Computed values

We ran DFT-r2SCAN on Al₂SnO₅ (space group Cmcm, No. 63) and found that its number of 2p electrons per oxygen atom in filled states is 5.1 and its normalized first moment of the occupied O 2p projected density of states about the VBM is -2.23 eV.
We ran DFT-r2SCAN on V₅Mn₄Fe (space group P4/mmm, No. 123) and found that its interband part of Im ε(ω) at a photon energy of 3 eV is 23 and its interband part of Im ε(ω) at a photon energy of 5 eV is 9.4.
When alpha-BaCu₂Se₂ is calculated with DFT-r2SCAN, the square root of the 1D mean-square displacement of Cu at 0 K is 5.5 pm, the square root of the 1D mean-square displacement of Cu at 300 K is 13.3 pm, the square root of the 1D mean-square displacement of Se at 0 K is 4.2 pm, the square root of the 1D mean-square displacement of Se at 300 K is 9.4 pm, the square root of the 1D mean-square displacement of Ba at 0 K is 3.9 pm and the square root of the 1D mean-square displacement of Ba at 300 K is 9.9 pm.
We ran r2SCAN with HSE06 band edges on Al on Zr's site in cubic BaZrO3 (space group Pm-3m) and found that its trap level Et − Ev (-/0) is 0.91 eV and its trap depth Ec − Et (-/0) is 3.78 eV.
We ran DFT-r2SCAN on SrAgAu₂In (space group I-4m2, No. 119) and found that its density of states at the Fermi level with spin-orbit coupling is 0.32 per eV per atom.
When p-type conduction in RbSbO₂ (space group C2/c, No. 15) is calculated with HSE06+SOC, the absolute Seebeck coefficient S(T = 600 K) at doping level N = 1e+18 cm⁻³ is 783 uV/K, the absolute Seebeck coefficient S(T = 600 K) at doping level N = 1e+19 cm⁻³ is 584 uV/K, the absolute Seebeck coefficient S(T = 600 K) at doping level N = 1e+20 cm⁻³ is 386 uV/K and the absolute Seebeck coefficient S(T = 600 K) at doping level N = 1e+21 cm⁻³ is 185 uV/K.
When C₆FI₂N₃O₆ (space group C2, No. 5) (+1% uniaxial strain along [001]) is calculated with rVV10, the energy relative to the unstrained structure is 0.082 meV per atom and the uniaxial stress (+ tensile, − compressive) is 0.053 GPa.
When Ag₆Ge₂O₇ (space group P2₁, No. 4) is calculated with r2SCAN shifted to the HSE06 gap, the n (λ = 589 nm, E at 21° to c) is 2.41, the RI at 589 nm (along b) is 2.45 and the index of refraction at 21° to the a-axis for a wavelength of 589 nm is 2.55.
When Na₂ScGaBr₆ (space group R3, No. 146) is calculated with DFT-HSE06, the computed bandgap is 3.38 eV.
When Sr₂Pd₃AuBi₄ (space group P-4m2, No. 115) is calculated with r2SCAN+rVV10, the density of states at the Fermi level with spin-orbit coupling is 0.39 per eV per atom.
When F-43m CuBr(110) on P-4m2 AlInP2(112) [zincblende (110)], fit 2 is calculated with r2SCAN+rVV10 (remark: not checked against measurements), the valence-band edge of CuBr above that of AlInP₂ is 0.61 eV and the conduction-band edge of CuBr above that of AlInP₂ is -0.33 eV.
We ran DFT-r2SCAN on Zr7N8 (space group Fm-3m) and found that its calculated density is 6.57 g/cm3, its energy relative to the most stable decomposition products is 22 meV per atom, its cohesive energy of the solid is 7.08 eV per atom and its density of states at the Fermi energy is 0.19 per eV per atom.
We ran DFT-HSE06 on disodium dimolybdate (space group P-1, No. 2) and found that its computed min. direct gap is 5.34 eV and its bandgap calculated with spin–orbit coupling (SOC) is 5.26 eV.
We ran r2SCAN0 on cesium tetragermanate (space group P2₁2₁2₁, No. 19) and found that its V/N is 16.6 Å³/atom.
When O1-nickel(IV) oxide (-1.6% uniaxial strain along [1-100]) is calculated with vdW-DF2 (remark: doubtful: it relaxed to a cell whose proportions differ from the given one's by over 8%), the lowest zone-center optical phonon frequency (negative if imaginary) is 453.7 cm-1.
We ran HSE06+SOC on conduction electrons in dizinc titanate (space group P4₃22, No. 95) and found that its absolute Seebeck coefficient S(T = 900 K) at doping level N = 1e+18 cm⁻³ is -712 uV/K, its absolute Seebeck coefficient S(T = 900 K) at doping level N = 1e+19 cm⁻³ is -513 uV/K, its absolute Seebeck coefficient S(T = 900 K) at doping level N = 1e+20 cm⁻³ is -317 uV/K and its absolute Seebeck coefficient S(T = 900 K) at doping level N = 1e+21 cm⁻³ is -136 uV/K.
When CsAg₂MnCl₆ (space group P-1, No. 2) is calculated with DFT-HSE06, the largest magnitude of the magnetisation integrated over one Mn-centred atomic sphere is 4.47 μ_B, the largest magnitude of the magnetisation integrated over one Ag-centred atomic sphere is 0.21 μ_B and the largest magnitude of the magnetisation integrated over one Cl-centred atomic sphere is 0.10 μ_B.
We ran r2SCAN+rVV10 on Ba₂InBi₂ (space group P4/mbm, No. 127) and found that its V/N is 38.2 Å³/atom.
We ran r2SCAN+U on Ga2CrVO6 (space group R3) and found that its slope of Eg versus pressure is -4.4 meV/GPa, its computed volumetric deformation potential of the energy gap is 1.01 eV, its computed direct band gap deformation potential ∂Eg,dir/∂ln V is 0.67 eV, its logarithmic volume derivative of the magnetic moment is 0.14 and its bulk modulus −V(∂P/∂V) is 228 GPa.
We ran DFT-HSE06 on ZnPbAs₂ (space group R3m, No. 160) (on the lattice of ZnSnAs2) and found that its electronic density of states near the Fermi level (within about 0.2 eV) is 0.046 states/eV per atom.
When Ca₂SF₂ (space group P-3m1, No. 164) (+1.5% shear strain between [0001] and [1-100]) is calculated with DFT-PBEsol, the lowest zone-center optical phonon frequency (negative if imaginary) is 153.0 cm-1, the average high-frequency dielectric constant is 3.450 and the static refractive index n(0) averaged over directions is 1.857.
We ran DFT-HSE06 on B on Si's site next to Hf on Si's site in beta-Si3N4 (space group P63/m) and found that its pairing energy (positive means attraction) for p-type limit, EF = Ev is 0.48 eV, its pairing energy (positive means attraction) for EF = Ev + Eg/2 is 0.38 eV and its pairing energy (positive means attraction) for neutral defects is 0.48 eV.
When Bi₂Ta₃S₆ (space group P6₃/mcm, No. 193) is calculated with DFT-HSE06, the computed bandgap is 0.00 eV.
We ran DFT-HSE06 on Y₃RuZn₃Ge₂ (space group P-62m, No. 189) and found that its computed bandgap is 0.00 eV.